Computed values

optB88-vdW gives zinc-blende HgTe a unit-cell volume of 299.9 Å³, a number of formula units Z of 4 and a volume per atom of 37.49 Å³. PBE gives orthorhombic MgZn₃O₄ (Amm2, No. 38) a unit-cell volume of 206.4 Å³ and a number of atoms in the cell of 16. HSE06 predicts that Lu2AlO3(PO4) (Cm) has a unit-cell volume of 283.6 Å³ and a number of formula units Z of 2. r2SCAN gives trigonal Ga₃C (P-3m1, No. 164) a unit-cell volume (8 atoms) of 130.7 Å³. HSEsol gives orthorhombic NbRuPdCu (Pmmm, No. 47) a unit-cell volume (4 atoms) of 55.30 Å³. r2SCAN predicts that hexagonal CePtSi (P-6m2, No. 187) has a unit-cell volume of 64.20 Å³, a number of atoms in the cell of 3 and a volume per atom of 21.40 Å³. r2SCAN predicts that rhombohedral In₂Ga₂BAs₅ (R3m, No. 160) has a unit-cell volume (hexagonal axes, 30 atoms) of 697.7 Å³. r2SCAN gives orthorhombic Y₂Ge (Cmcm, No. 63) a unit-cell volume (Z = 32) of 2510 Å³. r2SCAN gives Ta2Ru2SiGe (Pm) a unit-cell volume of 90.72 Å³ and a number of formula units Z of 1. MACE-MPA-0 (machine-learned potential) predicts that orthorhombic Fe₄Cu₃Pt₂ (Imm2, No. 44) has a unit-cell volume (18 atoms) of 233.8 Å³ and a volume per atom of 12.99 Å³. r2SCAN gives trigonal AuPbBi (P3m1, No. 156) a unit-cell volume of 88.56 Å³ and a number of atoms in the cell of 3. GFN1-xTB (tight binding) gives monoclinic Ga₇N₂P₂As₃ (Cm, No. 8) a unit-cell volume of 557.4 Å³ and a number of atoms in the cell of 28. r2SCAN+rVV10 predicts that tetragonal MgAs₄ (P4₁2₁2, No. 92) has a unit-cell volume of 462.4 Å³ and a number of atoms in the cell of 20. HSE06 gives trigonal LaZr₃Al₈ (P3m1, No. 156) a unit-cell volume of 226.3 Å³ and a number of formula units Z of 1. r2SCAN+U gives monoclinic SrMnO₃ (C2/c, No. 15) a unit-cell volume (20 atoms) of 249.6 Å³. PBEsol gives MgAg2Cd (Fm-3m) a unit-cell volume (16 atoms) of 285.6 Å³. r2SCAN+rVV10 predicts that tetragonal Zr₃As (P4₂/n, No. 86) has a unit-cell volume (32 atoms) of 658.9 Å³. r2SCAN+rVV10 gives TiGeTe (P4/nmm) a unit-cell volume (Z = 2) of 125.8 Å³. HSE06 gives orthorhombic TiV₂Fe (Immm, No. 71) a unit-cell volume (Z = 2) of 102.8 Å³. r2SCAN+rVV10 gives KCu4Au4 (Cmmm) a unit-cell volume (18 atoms) of 325.3 Å³. PET-OMat-S (machine-learned potential) gives hexagonal SiO₂ (P6₃22, No. 182) a unit-cell volume (Z = 4) of 194.3 Å³ and a volume per atom of 16.19 Å³. revPBE predicts that monoclinic GaAl₃ (C2/m, No. 12) has a unit-cell volume of 135.3 Å³, a number of formula units Z of 2 and a volume per atom of 16.91 Å³. r2SCAN+rVV10 predicts that LaHoPdTe3 (P21/m) has a unit-cell volume of 346.0 Å³ and a number of atoms in the cell of 12. r2SCAN+rVV10 gives trigonal Ag₄WTe₄ (P-3m1, No. 164) a unit-cell volume (Z = 1) of 219.4 Å³ and a volume per atom of 24.38 Å³. optB86b-vdW gives trigonal Cd₅Te₄I₂ (P-3m1, No. 164) a unit-cell volume (11 atoms) of 399.2 Å³. PBE+U predicts that rhombohedral CoCrO₃ (R3c, No. 161) has a unit-cell volume (hexagonal axes, 30 atoms) of 284.1 Å³ and a volume per atom of 9.470 Å³. AM05 predicts that monoclinic KAgCdS₂ (P2/c, No. 13) has a unit-cell volume (10 atoms) of 265.3 Å³. PBEsol gives orthorhombic AgGaTe₂ (Aem2, No. 39) a unit-cell volume (32 atoms) of 958.0 Å³ and a volume per atom of 29.94 Å³. r2SCAN+D3(BJ) gives trigonal GaSnSe₃ (P-31m, No. 162) a unit-cell volume (Z = 2) of 258.6 Å³. r2SCAN predicts that MgHg2WN4 (I-42m) has a unit-cell volume of 240.0 Å³, a number of formula units Z of 2 and a volume per atom of 15.00 Å³. PET-MAD-S 1.6+D3(BJ) (machine-learned potential) gives rhombohedral CB₄Cl₆O (R3m, No. 160) a unit-cell volume (hexagonal axes, 36 atoms) of 767.8 Å³. r2SCAN gives orthorhombic NaSr₅Si₂Bi (Imm2, No. 44) a unit-cell volume of 683.6 Å³ and a number of atoms in the cell of 18.